{"compound": "Sc₂CoSn₂", "space_group": "I4₁/amd", "system": "Sn-119 Moessbauer spectrometry", "method": "r2SCAN meta-GGA", "δ_IS (Sn, rel. to CaSnO₃ or SnO₂) [mm/s]": 1.73, "quadrupole splitting (QS) at the Sn site [mm/s]": 1.28, "V_zz at the Sn nucleus [×10²¹ V/m²]": -15.1, "asymmetry parameter η of the Sn EFG tensor": 0.33}
{"compound": "La₂Cu₃Sn", "space_group": "Fmmm", "system": "Sn-119 Moessbauer spectrometry", "method": "r2SCAN meta-GGA", "δ_IS (Sn, rel. to CaSnO₃ or SnO₂) [mm/s]": 1.81, "quadrupole splitting (QS) at the Sn site [mm/s]": 0.22, "V_zz at the Sn nucleus [×10²¹ V/m²]": -2.65, "asymmetry parameter η of the Sn EFG tensor": 0.22}
{"compound": "CrSnO₄", "space_group": "I4̄m2", "system": "Sn-119 Moessbauer spectrometry", "method": "r2SCAN meta-GGA", "δ_IS (Sn, rel. to CaSnO₃ or SnO₂) [mm/s]": 0.10, "quadrupole splitting (QS) at the Sn site [mm/s]": -0.88, "V_zz at the Sn nucleus [×10²¹ V/m²]": 10.6, "asymmetry parameter η of the Sn EFG tensor": 0.00}
{"compound": "SmCuSn", "space_group": "P6₃/mmc", "system": "Sn-119 Moessbauer spectrometry", "method": "r2SCAN meta-GGA", "δ_IS (Sn, rel. to CaSnO₃ or SnO₂) [mm/s]": 1.67, "quadrupole splitting (QS) at the Sn site [mm/s]": -0.12, "V_zz at the Sn nucleus [×10²¹ V/m²]": 1.44, "asymmetry parameter η of the Sn EFG tensor": 0.00}
{"compound": "BaAu₂Sn₂", "space_group": "I4/mmm", "system": "Sn-119 Moessbauer spectrometry", "method": "r2SCAN meta-GGA", "δ_IS (Sn, rel. to CaSnO₃ or SnO₂) [mm/s]": 2.24, "quadrupole splitting (QS) at the Sn site [mm/s]": 1.07, "V_zz at the Sn nucleus [×10²¹ V/m²]": -12.9, "asymmetry parameter η of the Sn EFG tensor": 0.00}
{"compound": "CaYRh₄Sn₂", "space_group": "P6̄m2", "system": "Sn-119 Moessbauer spectrometry", "method": "r2SCAN meta-GGA", "δ_IS (Sn, rel. to CaSnO₃ or SnO₂) [mm/s]": 1.62, "quadrupole splitting (QS) at the Sn site [mm/s]": -1.35, "V_zz at the Sn nucleus [×10²¹ V/m²]": 16.3, "asymmetry parameter η of the Sn EFG tensor": 0.00}
{"compound": "Sc2Cu2Sn", "space_group": "P4/mbm", "system": "119Sn Mössbauer spectrum", "method": "r2SCAN meta-GGA", "δ_IS (Sn, rel. to CaSnO₃ or SnO₂) [mm/s]": 1.66, "quadrupole splitting (QS) at the Sn site [mm/s]": -0.86, "V_zz at the Sn nucleus [×10²¹ V/m²]": 10.4, "asymmetry parameter η of the Sn EFG tensor": 0.00}
{"compound": "NpSnCl6", "space_group": "R-3", "system": "119Sn Mössbauer spectrum", "method": "r2SCAN meta-GGA", "δ_IS (Sn, rel. to CaSnO₃ or SnO₂) [mm/s]": 4.31, "quadrupole splitting (QS) at the Sn site [mm/s]": 0.03, "V_zz at the Sn nucleus [×10²¹ V/m²]": -0.34, "asymmetry parameter η of the Sn EFG tensor": 0.00}